First-principles data

DFT (PBEsol) run on WCo5 (Pm) (remark: doubtful: it relaxed to a cell whose proportions differ from the given one's by over 8%) finished: cell volume = 66.68 Å³, number of atoms in the cell = 6, volume per atom = 11.11 Å³